AlNb3(AsO4)6 [R3]
functional: r2SCAN meta-GGA
elastic constant (C11): 94.4 GPa
elastic constant (C12): 5.1 GPa
elastic constant (C13): 24.8 GPa
elastic constant (C33): 53.5 GPa
elastic constant (C44): 31.5 GPa
elastic constant (C14): -4.1 GPa

KNaMnSi4O10 [P-1]
functional: r2SCAN+U
elastic constant (C45): -2.4 GPa
elastic constant (C46): 0.7 GPa
elastic constant (C56): 2.6 GPa

Y₂Si₄CN₆ [P2₁/c]
functional: r2SCAN meta-GGA
elastic constant (C11): 376 GPa
elastic constant (C12): 94.3 GPa
elastic constant (C13): 122 GPa
elastic constant (C22): 246 GPa
elastic constant (C23): 112 GPa
elastic constant (C33): 381 GPa

BiWSbO6 [C2]
functional: r2SCAN meta-GGA
elastic constant (C46): -5.1 GPa